Formula	Space group	Case	Functional	Remark	Result
anatase titanium dioxide	I4<sub>1</sub>/amd	O<sub>i</sub>	DD-RSH-CAM	further charges may be stable	zero-phonon energy for electron capture at a centre of charge +3 3.15 eV; Franck–Condon relaxation energy on electron trapping by the +3 charge state 1.42 eV; mean phonon energy of the q → q − 1 electron-capture transition with q = +3 102 meV; lower bound on the Huang–Rhys factor S for electron capture in charge state +3 14.0; classical activation energy for non-radiative electron capture by a centre of charge +3 0.52 eV; luminescence band maximum for radiative capture of an electron by the defect with charge +3 1.72 eV
HgIn4P4S	R3m	Hg vacancy	r2SCAN+rVV10 with HSE06 band edges	-	zero-phonon energy for electron capture at a centre of charge -1 0.63 eV; Franck–Condon relaxation energy on electron trapping by the -1 charge state 0.48 eV; mean phonon energy of the q → q − 1 electron-capture transition with q = -1 15 meV; lower bound on the Huang–Rhys factor S for electron capture in charge state -1 31.2; classical activation energy for non-radiative electron capture by a centre of charge -1 0.01 eV
O<sub>8</sub>RhSr<sub>4</sub>Ta	Cmmm	Vac<sub>Sr</sub>, Wyckoff position 4j (0, 0.15, 0.5)	r2SCAN with HSE06 band edges	further charges may be stable	zero-phonon energy for electron capture at a centre of charge -1 2.60 eV; Franck–Condon relaxation energy on electron trapping by the -1 charge state 0.69 eV; mean phonon energy of the q → q − 1 electron-capture transition with q = -1 72 meV; lower bound on the Huang–Rhys factor S for electron capture in charge state -1 9.6; classical activation energy for non-radiative electron capture by a centre of charge -1 1.32 eV; luminescence band maximum for radiative capture of an electron by the defect with charge -1 1.91 eV
Hf<sub>3</sub>O<sub>8</sub>Sn	P2	N<sub>O</sub>, 2e Wyckoff site, (x, y, z) = (0.23, 0.92, 0.33)	r2SCAN with HSE06 band edges	-	zero-phonon energy for electron capture at a centre of charge 0 3.00 eV; Franck–Condon relaxation energy on electron trapping by the 0 charge state 1.19 eV; mean phonon energy of the q → q − 1 electron-capture transition with q = 0 51 meV; lower bound on the Huang–Rhys factor S for electron capture in charge state 0 23.2; luminescence band maximum for radiative capture of an electron by the defect with charge 0 1.81 eV